Calculated properties

Nd3SbTe3 (P213) / DFT-PBEsol / conventional cell volume: 824.6 Å³ / number of formula units Z: 4 / volume per atom: 29.45 Å³
tetragonal BaFLuTe₂ (P4/mmm) / DFT-r2SCAN / volume of the conventional unit cell: 153.4 Å³ / number of formula units Z: 1 / volume per atom: 30.68 Å³
orthorhombic Hg₂Mg₂SeTe₃ (Pmm2) / MACE-MPA-0 (machine-learned potential) / unit-cell volume: 273.2 Å³ / number of formula units Z: 1 / volume per atom: 34.14 Å³
TlVBr6 (C2/m) / DFT-HSE06 (remark: doubtful: it relaxed to a cell whose proportions differ from the given one's by over 8%) / cell volume (16 atoms): 624.3 Å³
triclinic Tl₃(HSeO₃)(SeO₄)·2H₂O (P1) / r²SCAN+rVV10 / cell volume V (19 atoms): 272.3 Å³
orthorhombic N₅NaTa₃ (Cmcm) / DFT-r2SCAN / conventional cell volume: 423.4 Å³ / number of formula units Z: 4 / volume per atom: 11.76 Å³
tetragonal CCr₂NNb₂ (P4mm) / SevenNet-0 (machine-learned potential) / conventional cell volume (Z = 1): 67.88 Å³
tetragonal Ga₂N₃Sc (I-4m2) / DFT-PBEsol / unit-cell volume (Z = 2): 147.6 Å³